Simulation summary

NdOs4B4 (#86) / r²SCAN / closest B–B contact distance 1.78 angstrom / dNN(Os–B) 2.13 angstrom / dNN(Nd–B) 2.92 angstrom
TaNbO5 (#62) / r²SCAN / cohesive energy including spin-orbit coupling 6.91 eV atom⁻¹